Calculated properties

- NaPb2ReO6 [No. 205]: Meep, on r²SCAN with the gap of HSE06 wire-grid ER (193 nm) 23.4 dB, transmittance of the wire-grid polarizer at 193 nm 31 %
- Ca3YIn12 [No. 123], neutral In-site vacancy (VIn) (site 2 of 5), 32-atom supercell: r2SCAN density of states within about 0.4 eV of the Fermi energy 0.441 states/eV per atom
- MgPt2 [No. 141]: r2SCAN shear modulus of elasticity 74.5 GPa, Young modulus 196 GPa, Poisson ratio (ν) 0.32, theoretical density 14.9 g cm⁻³, bulk modulus 180 GPa, universal anisotropy index (5G_V/G_R + K_V/K_R − 6) 0.46
- YTa3Se6 [P6322]: r²SCAN shifted to the HSE06 gap computed offset of the absorption onset above the band gap 0.55 eV, photon energy hν at the 10 per micron onset of direct absorption 1.83 eV, direct-transition absorption coefficient α(589 nm) 35 per μm, ideal solar cell efficiency for a 0.5 μm thick absorber with direct absorption only 15.5 %